Compound & Symmetry & Functional & Result \\
\hline
orthorhombic Hf2PdSi2 & Immm, No. 71 & DFT-LDA & conventional cell volume (Z = 2) 159.0 Å³; volume per atom 15.90 Å³ \\
triclinic Al2MgO6Sn & P1, No. 1 & r2SCAN meta-GGA & conventional cell volume 417.2 Å³; number of formula units Z 4; volume per atom 10.43 Å³ \\
tetragonal CrF6Li2 & P42/mnm, No. 136 & GGA-PBEsol & conventional cell volume 184.6 Å³; number of atoms in the cell 18 \\
orthorhombic rubidium tetracyanoplatinate & Imma, No. 74 & HSE06 hybrid DFT & conventional cell volume 974.6 Å³; number of formula units Z 4 \\